DFT-r2SCAN gives ZnNa2B2O5 (C2/c) a cell volume (Z = 4) of 456.8 Å³.